Crystal & Symmetry & Case & Theory & Remark & Result & experiment \\
\hline
Li4Cu3Ni3Te2O16 & Cm & - & r2SCAN & - & density ρ 5.41 g/cc; energy relative to competing phases 13 meV per atom; cohesive energy per atom 4.22 eV atom⁻¹; density of states at the Fermi energy 0.19 per eV per atom & - \\
Rb$_{2}$InBr$_{5}$ & P4/mmm, No. 123 & - & HSE06 & - & density ρ 3.524 g/cc; average nearest-neighbour interatomic distance 2.957 Å; cell length a 7.697 Å; c-axis lattice parameter 5.450 Å; average nearest-neighbor distance around Rb (CN = 10) 3.851 Å & - \\
amorphous Al$_{0.65}$Si$_{0.35}$O$_{1.26}$N$_{0.28}$ & - & - & r2SCAN+rVV10 & a learned potential made the glass & density ρ 2.98 g/cc & - \\
MgIn$_{3}$Sn$_{3}$ & R$\bar{3}$, No. 148 & - & r2SCAN & - & density ρ 6.65 g/cc & - \\
Tl$_{2}$Mg$_{12}$Cd$_{4}$InAlSe$_{18}$ & Pm, No. 6 & - & r2SCAN & - & density ρ 4.34 g/cc; energy relative to competing phases 33 meV per atom; cohesive energy per atom 3.27 eV atom⁻¹ & - \\
α-quartz SiO2 & P3121 & no spin & r2SCAN & - & density ρ 2.63 g/cc; cohesive energy per atom 6.47 eV atom⁻¹ & SiO2 (quartz, P3121): density = 2.66 g/cm³ (specific gravity); SiO2 (α-quartz, P3121): cohesive energy = 6.41 eV per atom \\
ScTa4Ru5 & P4/mmm & - & r2SCAN & - & density ρ 13.3 g/cc & - \\
Co$_{4}$Mn$_{3}$Fe & Im$\bar{3}$m, No. 229 & - & PBEsol & - & density ρ 8.527 g/cc; average nearest-neighbour interatomic distance 2.435 Å; cell length a 5.623 Å; mean bond length between the Co site and its 12 nearest neighbours 2.560 Å & - \\
Co$_{2}$MnPb & Fm$\bar{3}$m, No. 225 & - & r2SCAN & - & density ρ 11.24 g/cc; energy relative to competing phases 329 meV per atom; cohesive energy per atom 3.64 eV atom⁻¹; density of states at the Fermi energy 0.60 per eV per atom & - \\
RbCaCl3 & R-3c & - & r2SCAN+rVV10 & - & density ρ 2.60 g/cc; energy relative to competing phases 8 meV per atom; cohesive energy per atom 4.03 eV atom⁻¹ & - \\
Rb$_{2}$Mn$_{3}$S$_{4}$ & Ibam, No. 72 & - & r2SCAN & - & density ρ 3.47 g/cc; energy relative to competing phases -75 meV per atom; cohesive energy per atom 3.87 eV atom⁻¹ & density = 3.37 g/cm³ (orthorhombic, Cs2Mn3S4 type, single crystal, pycnometry) \\
molybdenum diphosphide (MoP$_{2}$) & P6/mmm, No. 191 & - & r2SCAN & - & density ρ 6.321 g/cc; average nearest-neighbour interatomic distance 2.482 Å; cell length a 4.061 Å; c-axis lattice parameter 2.904 Å; mean bond length between the P site and its 3 nearest neighbours 2.345 Å & - \\
Cu$_{2}$HgSiTe$_{2}$Se$_{2}$ & C2, No. 5 & - & r2SCAN+rVV10 & - & density ρ 6.43 g/cc; energy relative to competing phases 31 meV per atom; cohesive energy per atom 3.24 eV atom⁻¹ & - \\
amorphous Ge$_{50}$Se$_{36}$Si$_{14}$ & - & - & r2SCAN+rVV10 & a learned potential made the glass & density ρ 4.52 g/cc & - \\
Ti$_{20}$S$_{21}$ & Imm2, No. 44 & - & r2SCAN+rVV10 & - & density ρ 4.42 g/cc; energy relative to competing phases 32 meV per atom; cohesive energy per atom 5.64 eV atom⁻¹; density of states at the Fermi energy 0.17 per eV per atom & - \\
amorphous ZrO$_{2}$-Al$_{2}$O$_{3}$ (molar ratio 94.7:5.3) & - & - & r2SCAN+rVV10 & a learned potential made the glass & density ρ 5.27 g/cc & - \\
Hg$_{2}$Mo$_{2}$O$_{7}$ & P$\bar{1}$, No. 2 & - & r2SCAN & - & density ρ 7.05 g/cc; energy relative to competing phases -7 meV per atom; cohesive energy per atom 4.55 eV atom⁻¹ & - \\
HfNbO4 & #119 & - & r2SCAN & - & density ρ 6.859 g/cc; average nearest-neighbour interatomic distance 2.041 Å; cell length a 3.969 Å; c-axis lattice parameter 10.31 Å; mean bond length between the Nb site and its 6 nearest neighbours 2.052 Å & - \\
amorphous Nb$_{2}$O$_{5}$–La$_{2}$O$_{3}$ (68 mol% Nb$_{2}$O$_{5}$, 32 mol% La$_{2}$O$_{3}$) & - & - & r2SCAN+rVV10 & a learned potential made the glass & density ρ 5.04 g/cc & - \\
amorphous ZnO–SnO$_{2}$–Al$_{2}$O$_{3}$ (70.5 mol% ZnO, 25.9 mol% SnO$_{2}$, 3.6 mol% Al$_{2}$O$_{3}$) & - & - & r2SCAN+rVV10 & a learned potential made the glass & density ρ 5.82 g/cc & - \\
Ti$_{8}$C$_{2}$N & C2/m, No. 12 & - & r2SCAN & - & density ρ 4.58 g/cc; energy relative to competing phases 93 meV per atom; cohesive energy per atom 5.93 eV atom⁻¹; density of states at the Fermi energy 0.65 per eV per atom & - \\
Mn$_{5}$Fe & Cmmm, No. 65 & - & r2SCAN & - & density ρ 6.93 g/cc & - \\
NaBa$_{2}$Cu$_{3}$S$_{5}$ & C2/m, No. 12 & - & r2SCAN & - & density ρ 4.59 g/cc; energy relative to competing phases 34 meV per atom; cohesive energy per atom 4.07 eV atom⁻¹ & - \\
Tm$_{2}$Hg & I4/mmm, No. 139 & - & r2SCAN+rVV10 & - & density ρ 11.48 g/cc; density of states at the Fermi energy 0.63 per eV per atom & - \\
CsGaCl3 & Fm-3m & - & r2SCAN & - & density ρ 3.540 g/cc; average nearest-neighbour interatomic distance 2.704 Å; cell length a 10.51 Å; d$_{min}$(Ga–any atom) 2.391 Å & - \\
Y3Au3Ag3In2Ga & Imm2 & - & PBEsol & - & density ρ 10.31 g/cc; average nearest-neighbour interatomic distance 2.886 Å; cell length a 4.850 Å; b lattice parameter 14.46 Å; c-axis lattice parameter 6.799 Å; average nearest-neighbor distance around In (CN = 8) 3.008 Å & - \\
La5Ni2Al3 & Cmcm & - & r2SCAN & - & density ρ 5.80 g/cc; energy relative to competing phases 3 meV per atom; cohesive energy per atom 4.39 eV atom⁻¹; density of states at the Fermi energy 0.84 per eV per atom & - \\
cubic indium zinc sulfide & - & - & r2SCAN & - & density ρ 4.67 g/cc; energy relative to competing phases 0 meV per atom; cohesive energy per atom 3.40 eV atom⁻¹ & density = 4.74 g/cm³ (spinel, prepared at 40 kbar and 670 K, quenched) \\
Ti2O2F & I4/mmm & no spin & r2SCAN & - & density ρ 4.72 g/cc; cohesive energy per atom 6.25 eV atom⁻¹; density of states at the Fermi energy 0.475 per eV per atom & - \\
CaGdGaHfO$_{6}$ & Pc, No. 7 & - & r2SCAN & - & density ρ 7.53 g/cc; energy relative to competing phases 37 meV per atom; cohesive energy per atom 6.51 eV atom⁻¹ & - \\
amorphous Si$_{0.95}$Zr$_{0.05}$ON$_{0.67}$ & - & - & r2SCAN+rVV10 & a learned potential made the glass; the cells have voids & density ρ 2.61 g/cc & - \\
Li$_{8}$InGa$_{7}$Te$_{16}$ & P$\bar{4}$, No. 81 & - & r2SCAN+rVV10 & - & density ρ 4.69 g/cc; energy relative to competing phases 2 meV per atom; cohesive energy per atom 3.12 eV atom⁻¹ & - \\